LiMgMoF6 (lithium magnesium molybdenum fluoride) in No. 163; r2SCAN+U; ⟨μ_spin(Mo)⟩ including induced moments 3 μ_B
ZrNbCr in Imma; r2SCAN meta-GGA (remark: With all its spins parallel, the crystal lies 131 meV per spin above this order in r2SCAN, which is far less than in the model. So its spins don't follow the model, and none of these values can be relied on); ⟨μ_spin(Cr)⟩ including induced moments 1.49 μ_B
BaVWO6 in C2; r2SCAN+U; ⟨μ_spin(V)⟩ including induced moments 1 μ_B
La5GdN6 (lanthanum gadolinium nitride) in No. 1; r2SCAN meta-GGA; ⟨μ_spin(Gd)⟩ including induced moments 7 μ_B
Ra2MnPaO6 (radium manganese protactinium oxide) in No. 139; r2SCAN+U; ⟨μ_spin(Mn)⟩ including induced moments 4 μ_B
ZnCrSnF6 (zinc chromium tin fluoride) in No. 9; r2SCAN+U; ⟨μ_spin(Cr)⟩ including induced moments 4 μ_B
EuMgH4 (europium magnesium hydride) in No. 36; r2SCAN+U; ⟨μ_spin(Eu)⟩ including induced moments 7 μ_B
Gd2GeI2 in No. 164; r2SCAN+rVV10; ⟨μ_spin(Gd)⟩ including induced moments 7 μ_B
orthorhombic lutetium manganite; r2SCAN+U; ⟨μ_spin(Mn)⟩ including induced moments 4 μ_B
Hg3MnO2F6 in P-3m1; r2SCAN+U+rVV10; ⟨μ_spin(Mn)⟩ including induced moments 3 μ_B
MnSO4 in Pnma; r2SCAN+U; ⟨μ_spin(Mn)⟩ including induced moments 5 μ_B
beta-nickel(II) pyrophosphate; r2SCAN+U; ⟨μ_spin(Ni)⟩ including induced moments 2 μ_B